DFT results

crystal & theory & remark & computed slab gap [eV] \\
\hline
amorphous SiO2/largely crystalline HfO2 with a layer of Zr-Gd oxide containing 75% Zr and 25% Gd & r²SCAN with HSE06's opening & a learned potential made the glass; 4f levels left out & 5.015 \\
amorphous SiO2/largely crystalline HfO2 with a layer of Ce-Zr oxide containing 50% Ce and 50% Zr & r²SCAN with HSE06's opening & a learned potential made the glass & 2.745 \\
amorphous SiO2/largely crystalline HfO2 with an oxide layer of 75% Ac and 25% Gd & r²SCAN with HSE06's opening & a learned potential made the glass; 4f levels left out & 4.848 \\